Calculated properties

Q: What does DFT-PBEsol give for the neutral iridium vacancy (site 1 of 2) in tetragonal Ir₆FeW (space group P4/mmm) (32-atom cell)?
A: The density of states within about 0.4 eV of the Fermi level is 0.770 states/eV per atom, the net spin moment of the cell is 0.000 μB and the largest spin moment on one atom is 2.961 μB.

Task: estimate the DFT-r2SCAN result for tantalum substituting for niobium in tetragonal Al₂Co₄NbTi (space group P4̄m2) (1 in 4).
Answer: density of states within about 0.4 eV of the Fermi level 0.762 states/eV per atom

Task: estimate the TPSS result for monoclinic AlB₃PAs₃ (space group Pm).
Answer: density of states within about 0.4 eV of the Fermi level 0.041 states/eV per atom

Q: What does DFT-PBEsol give for cubic Ga₁₂Ti (space group Im3̄)?
A: The density of states within about 0.4 eV of the Fermi level is 0.474 states/eV per atom.

Q: What does DFT-PBEsol give for neutral antisite aluminum on the silver sublattice (5-fold site) in tetragonal Al₄Ag₃MgCa₂ (space group P4̄m2) (30-atom cell)?
A: The density of states within about 0.4 eV of the Fermi level is 0.462 states/eV per atom.

Task: estimate the BEEF-vdW result for the neutral hafnium vacancy (site 1 of 2) in hexagonal Nb₂ZrHf₃N₆ (space group P6̄m2) (48-atom cell).
Answer: density of states within about 0.4 eV of the Fermi level 0.282 states/eV per atom

Q: What does DFT-r2SCAN give for iron substituting for rhodium in tetragonal Rh₄CaP₃ (space group P4/mmm) (1 in 16)?
A: The density of states within about 0.4 eV of the Fermi level is 0.340 states/eV per atom.

Q: What does DFT-r2SCAN give for Pd2AuZn (space group P4/mmm)?
A: The density of states within about 0.4 eV of the Fermi level is 0.251 states/eV per atom.

Task: estimate the TM result for rhombohedral NbTa₃Se₈ (space group R3m) (remark: doubtful: the cells may differ in a second way, such as a distortion that only some of them made, so their differences needn't come from the stated change).
Answer: density of states within about 0.4 eV of the Fermi level 0.629 states/eV per atom

Task: estimate the HISS result for tetragonal Au₃PdSc₂ (space group P4mm).
Answer: density of states within about 0.4 eV of the Fermi level 0.357 states/eV per atom

Task: estimate the DFT-r2SCAN result for orthorhombic NiCoHf₂ (space group Amm2).
Answer: density of states within about 0.4 eV of the Fermi level 0.718 states/eV per atom

Task: estimate the DFT-r2SCAN result for monoclinic PtNi₃Co₂Si₆ (space group Pm).
Answer: density of states within about 0.4 eV of the Fermi level 0.255 states/eV per atom

Q: What does DFT-r2SCAN give for magnesium substituting for zinc in cubic ZnAuGe (space group F4̄3m) (1 in 8)?
A: The density of states within about 0.4 eV of the Fermi level is 0.270 states/eV per atom.

Task: estimate the DFT-PBEsol result for orthorhombic GaAuBa (space group Pnma).
Answer: density of states within about 0.4 eV of the Fermi level 0.537 states/eV per atom

Q: What does r²SCAN+D3(BJ)-ATM give for hexagonal Sc₂AsTe (space group P6₃/mmc)?
A: The density of states within about 0.4 eV of the Fermi level is 0.455 states/eV per atom.

Task: estimate the DFT-HSE06 result for palladium substituting for platinum in L12 PtFe₃ (space group Pm3̄m) (1 in 8) (remark: doubtful: the cells may be in different spin or electronic states, so their differences needn't come from the stated change).
Answer: density of states within about 0.4 eV of the Fermi level 0.317 states/eV per atom, spin polarisation near the Fermi level -47.12 %, net spin moment of the cell 77.88 μB and largest spin moment on one atom 3.275 μB

Task: estimate the BEEF-vdW result for the neutral zinc vacancy (site 3 of 3) in orthorhombic Zn₃Sr₄Si (space group Pmm2) (32-atom cell).
Answer: density of states within about 0.4 eV of the Fermi level 0.772 states/eV per atom

Task: estimate the DFT-HSE06 result for the neutral cobalt vacancy in rhombohedral CoTeS₂ (space group R3̄m) (28-atom cell).
Answer: density of states within about 0.4 eV of the Fermi level 0.242 states/eV per atom

Task: estimate the LDA (VWN) result for triclinic SnGaCuZr (space group P1̄).
Answer: density of states within about 0.4 eV of the Fermi level 0.363 states/eV per atom

Q: What does DFT-PBEsol give for Ru6Al5Ga3 (space group Pm)?
A: The density of states within about 0.4 eV of the Fermi level is 0.573 states/eV per atom.

Q: What does WC give for Rh2NiIn3 (space group P-3m1)?
A: The density of states within about 0.4 eV of the Fermi level is 0.554 states/eV per atom.

Q: What does HSE06+D3(BJ) give for trigonal Ti₃S₄Se₂ (space group P3m1)?
A: The density of states within about 0.4 eV of the Fermi level is 0.122 states/eV per atom.

Q: What does r²SCAN+rVV10 give for lutetium substituting for scandium in tetragonal Pd₉MnSc₂ (space group P4/mmm) (1 in 4)?
A: The density of states within about 0.4 eV of the Fermi level is 0.697 states/eV per atom, the spin polarisation near the Fermi level is -2.31 %, the net spin moment of the cell is 9.234 μB and the largest spin moment on one atom is 4.276 μB.

Task: estimate the BLYP result for trigonal AgPt₂ (space group P3̄m1).
Answer: density of states within about 0.4 eV of the Fermi level 1.097 states/eV per atom